Computed values

Crystal & Symmetry & System & Functional & Surface energy [J/m²] \\
\hline
Ag1 O8 Ru1 S2(10-1) surface & C2/m, monoclinic & - & r2SCAN & 0.46 \\
hexavanadium tridecaoxide (V$_{6}$O$_{13}$) & C2/m, monoclinic & (001) slab & r2SCAN & 0.40 \\